crystal, space group, functional, result
Dy2VO5, "P21/c, #14", r2SCAN+U, conventional cell volume (Z = 4) 429.4 Å³
ordered Mg0.5Zn0.5O, "Cmmm, #65", rigid-ion Morse (force field), conventional cell volume (16 atoms) 198.0 Å³; volume per atom 12.38 Å³
TiBrF3, "P4/mmm, #123", r2SCAN+rVV10, conventional cell volume 182.8 Å³; number of formula units Z 2
K2AgAuC4, "Pmmm, #47", DFT-PBEsol, conventional cell volume (8 atoms) 195.1 Å³
GeHfO4, P-6m2, DFT-r2SCAN, conventional cell volume 301.8 Å³; number of formula units Z 2
LuCuP2Se6, P-31c, rev-vdW-DF2, conventional cell volume 478.6 Å³; number of atoms in the cell 20; volume per atom 23.93 Å³
Sr2Pd2Ag15, "R-3m, #166", DFT-r2SCAN, "conventional cell volume (hexagonal axes, 57 atoms) 1119 Å³; volume per atom 19.63 Å³"
K4ZnBi2, "R-3m, #166", r2SCAN+rVV10, conventional cell volume (hexagonal axes) 917.1 Å³; number of atoms in the cell 21; volume per atom 43.67 Å³